Crystal & Symmetry & Method & Remark & Result \\
\hline
Cu2HgGeTeSe3 & Cm & r2SCAN + SOC & The undoped crystal's own electrons and holes change the coefficient by 10 μV/K or more up to 10¹⁹ per cm³ at 300 K, up to 10²⁰ at 600 K and up to 10²⁰ at 900 K, and the second set's often at heavier doping and lower temperature too. Those values, of which some even have their sign reversed, hang on the overlap, and on giving electrons and holes the same relaxation time. r2SCAN can close a real gap. HSE06 gives these bands a gap of 0.38 eV & smallest principal value of intrinsic σ/τ at 300 K 1.2 ×10¹⁸ per Ω m s; smallest principal value of intrinsic σ/τ at 600 K 3.0 ×10¹⁸ per Ω m s; smallest principal value of intrinsic σ/τ at 900 K 5.6 ×10¹⁸ per Ω m s \\
Sc3VO7 & C2221 & r2SCAN + SOC & - & undoped electrical conductivity over relaxation time at 900 K 0.00010 ×10¹⁸ per Ω m s \\
ordered Hg0.5Cd0.5S & Pmn21 & HSE06 + SOC & - & intrinsic a-axis conductivity normalised by the relaxation time τ at 900 K 0.0027 ×10¹⁸ per Ω m s; intrinsic σ/τ along b at 900 K 0.0025 ×10¹⁸ per Ω m s; σcc/τ at zero doping and T = 900 K 0.0027 ×10¹⁸ per Ω m s \\
Ag3AsSe4 & I-42m & r2SCAN + SOC & The undoped crystal's own electrons and holes change the coefficient by 10 μV/K or more up to 10¹⁹ per cm³ at 300 K, up to 10²⁰ at 600 K and up to 10²⁰ at 900 K, and the second set's often at heavier doping and lower temperature too. Those values, of which some even have their sign reversed, hang on the gap, and on giving electrons and holes the same relaxation time. r2SCAN usually makes a gap too narrow. HSE06 gives these bands a gap of 0.56 eV & intrinsic a-axis conductivity normalised by the relaxation time τ at 300 K 0.47 ×10¹⁸ per Ω m s; intrinsic a-axis conductivity normalised by the relaxation time τ at 600 K 1.5 ×10¹⁸ per Ω m s; intrinsic a-axis conductivity normalised by the relaxation time τ at 900 K 3.4 ×10¹⁸ per Ω m s; σcc/τ at zero doping and T = 300 K 0.40 ×10¹⁸ per Ω m s; σcc/τ at zero doping and T = 600 K 1.4 ×10¹⁸ per Ω m s; σcc/τ at zero doping and T = 900 K 2.9 ×10¹⁸ per Ω m s \\
high-pressure orthorhombic FeP4 & - & r2SCAN + SOC & The undoped crystal's own electrons and holes change the coefficient by 10 μV/K or more up to 10¹⁸ per cm³ at 900 K, and the second set's often at heavier doping and lower temperature too. Those values hang on the gap, and on giving electrons and holes the same relaxation time. r2SCAN usually makes a gap too narrow. HSE06 gives these bands a gap of 1.81 eV & undoped electrical conductivity over relaxation time at 600 K 0.00026 ×10¹⁸ per Ω m s; undoped electrical conductivity over relaxation time at 900 K 0.018 ×10¹⁸ per Ω m s \\
AgHg2InS4 & Cm & HSE06 + SOC & - & undoped electrical conductivity over relaxation time at 600 K 0.0055 ×10¹⁸ per Ω m s; undoped electrical conductivity over relaxation time at 900 K 0.092 ×10¹⁸ per Ω m s \\
α-Sb2Te3 & - & HSE06 + SOC & - & undoped electrical conductivity over relaxation time at 600 K 1.1 ×10¹⁸ per Ω m s; undoped electrical conductivity over relaxation time at 900 K 3.1 ×10¹⁸ per Ω m s \\
BiInS & C2/m & HSE06 + SOC & - & undoped electrical conductivity over relaxation time at 300 K 0.00083 ×10¹⁸ per Ω m s; undoped electrical conductivity over relaxation time at 600 K 0.12 ×10¹⁸ per Ω m s; undoped electrical conductivity over relaxation time at 900 K 0.77 ×10¹⁸ per Ω m s \\